Task: estimate the DFT-r2SCAN result for KPbC₂O₆ (C2/c, #15).
Answer: color coordinate L* 37, colour parameter a* -16, b* value -3 and chroma (C*ab) 16

Task: estimate the DFT-r2SCAN result for Ag₂Mg₉Ba (I4₁/amd, #141).
Answer: color coordinate L* 88, colour parameter a* 2, b* value -1 and chroma (C*ab) 2